Calculations on BaIn2Te2Se2 (C2, no. 5) with r2SCAN+SOC yield a unit cell volume of 494.0 Å³ and a number of formula units Z of 2.

Calculations on Hf3Cr2C2N3 (R3m, no. 160) with MACE-MPA-0 (machine-learned potential) yield a cell volume (hexagonal axes, 30 atoms) of 317.0 Å³ and a volume per atom of 10.57 Å³.

With r²SCAN, we obtain for ScNiRh2B2 (Cccm, no. 66) a unit cell volume of 285.0 Å³ and a number of formula units Z of 4.

Calculations on Hf6N2Po (P21212) with r²SCAN yield a unit cell volume (36 atoms) of 691.2 Å³.

Calculations on Ca18B7N7F36 (P3, no. 143) with r²SCAN yield a cell volume (Z = 1) of 883.3 Å³ and a volume per atom of 12.99 Å³.

Calculations on SiS2-type BeCl2 with PBE+D3(BJ) yield a cell volume V (12 atoms) of 264.6 Å³.

Calculations on TiNb3C2P2 (P3m1) with HSE03+SOC yield a volume of the conventional unit cell of 105.1 Å³ and a number of atoms in the cell of 8.

Calculations on wurtzite CdSe with revPBE+D3 yield a unit cell volume (Z = 2) of 112.0 Å³.

Calculations on wurtzite InAs with HISS yield a conventional cell volume (4 atoms) of 111.5 Å³.

Calculations on AgMgN (Fddd, no. 70) with r2SCAN+rVV10 yield a conventional cell volume (48 atoms) of 631.2 Å³.

With r²SCAN, we obtain for AgZn5Al6 (Cmmm, no. 65) a unit cell volume (24 atoms) of 373.7 Å³.

Calculations on MnCo2Pd (P4mm) with PET-OMat-S (machine-learned potential) yield a unit cell volume of 51.25 Å³, a number of atoms in the cell of 4 and a volume per atom of 12.81 Å³.

With r2SCAN+U+rVV10, we obtain for NaCrCl3 (C222_1, no. 20) a unit cell volume (Z = 4) of 468.8 Å³.

With GGA-PBEsol, we obtain for Ta2MoPd9 (P4/mmm, no. 123) a volume of the conventional unit cell (Z = 1) of 179.9 Å³.

With PBE0, we obtain for Ba4Ga4SnSe12 (P-421c) a unit cell volume (42 atoms) of 1243 Å³.

Calculations on Ta6W5Co (Immm, no. 71) with HSE yield a unit cell volume of 393.2 Å³, a number of formula units Z of 2 and a volume per atom of 16.38 Å³.